Computed values

Task: estimate the DFT-r2SCAN result for Pt₆ScSb (P4/mmm).
Answer: Sc 3d partial density of states at the Fermi level per eV per Sc atom 0.075, Pt 5d partial density of states at the Fermi level per eV per Pt atom 0.45, Sb 5s partial density of states at the Fermi level per eV per Sb atom 0.008 and Sb 5p partial density of states at the Fermi level per eV per Sb atom 0.24